Simulation summary

With r2SCAN+rVV10, we obtain for monoclinic Cd1 Cu2 S3 Se1 Sn1 (Cm, no. 8) a cell volume V (Z = 2) of 346.9 Å³ and a volume per atom of 21.68 Å³. Calculations on tetragonal Al2 Ba1 O6 Pb1 (P4/mmm, no. 123) with PW91 yield a cell volume V (Z = 1) of 117.6 Å³. Calculations on orthorhombic Ge1 Hf1 O8 Sn2 (Cmm2, no. 35) with r2SCAN yield a cell volume V (24 atoms) of 276.0 Å³. Calculations on triclinic Co2 Fe5 (P-1, no. 2) with r2SCAN yield a cell volume V of 80.15 Å³, a number of atoms in the cell of 7 and a volume per atom of 11.45 Å³. With r2SCAN+U, we obtain for Mg3Ni2Ga2O8 (C2/m) a cell volume V (Z = 2) of 290.1 Å³ and a volume per atom of 9.670 Å³. With LDA, we obtain for CaTi2In4 (I4/mmm) a cell volume V of 288.7 Å³ and a number of formula units Z of 2. With r2SCAN, we obtain for orthorhombic Cu3 S2 Te2 Ti1 (Cmm2, no. 35) a cell volume V of 364.5 Å³ and a number of atoms in the cell of 16. With PBEsol, we obtain for rhombohedral BaTiO3 a cell volume V (hexagonal axes, 15 atoms) of 190.4 Å³. Calculations on orthorhombic Au2 Cs2 S4 Sn1 (Fddd, no. 70) with HSEsol yield a cell volume V (72 atoms) of 2164 Å³. Calculations on rhombohedral Cu3 S3 Ta1 Te1 (R3m, no. 160) with HSE06 yield a cell volume V (hexagonal axes) of 547.3 Å³ and a number of formula units Z of 3. With MACE-MPA-0 (machine-learned potential), we obtain for triclinic O4 Rb4 Si1 (P-1, no. 2) a cell volume V of 376.2 Å³ and a number of formula units Z of 2. Calculations on KCuZrSe3 (Cmcm) with r2SCAN+rVV10 yield a cell volume V (24 atoms) of 568.6 Å³ and a volume per atom of 23.69 Å³. With LDA, we obtain for hexagonal Cl3 Cs1 Mg1 (P6_3/mmc, no. 194) a cell volume V of 256.1 Å³ and a number of atoms in the cell of 10. With PBEsol+D3(BJ), we obtain for tetragonal K2 N2 Si1 (I4/mmm, no. 139) a cell volume V of 200.4 Å³, a number of formula units Z of 2 and a volume per atom of 20.04 Å³. With SevenNet-l3i5 (machine-learned potential), we obtain for trigonal O8 Sn3 Ti1 (P3m1, no. 156) a cell volume V (Z = 1) of 341.8 Å³. Calculations on triclinic Fe16 O48 Si15 Sn1 (P1, no. 1) with r2SCAN+U yield a cell volume V (80 atoms) of 874.4 Å³. Calculations on rhombohedral Ge3 Sn1 (R3m, no. 160) with r2SCAN+D3(BJ) yield a cell volume V (hexagonal axes) of 306.7 Å³ and a number of formula units Z of 3. With r2SCAN, we obtain for triclinic Lu16 O23 (P1, no. 1) a cell volume V of 556.1 Å³ and a number of formula units Z of 1. With r2SCAN, we obtain for HfTi2C3 (Immm) a cell volume V (Z = 2) of 131.6 Å³. With r2SCAN+rVV10, we obtain for orthorhombic Cs1 I4 Sn1 (Cmcm, no. 63) a cell volume V of 1091 Å³, a number of atoms in the cell of 24 and a volume per atom of 45.46 Å³. Calculations on tetragonal Ni9 Sc1 V2 (P4/mmm, no. 123) with r2SCAN yield a cell volume V (Z = 1) of 136.7 Å³ and a volume per atom of 11.39 Å³. With PBEsol, we obtain for orthorhombic Ru1 S2 (Pnnm, no. 58) a cell volume V of 89.89 Å³ and a number of formula units Z of 2. With r2SCAN+rVV10, we obtain for orthorhombic Ba2 K1 O1 (Cmme, no. 67) a cell volume V of 887.5 Å³ and a number of atoms in the cell of 16. Calculations on tetragonal Ca2 Cu1 Li1 N2 (P4_2/mnm, no. 136) with r2SCAN yield a cell volume V of 182.5 Å³ and a number of atoms in the cell of 12.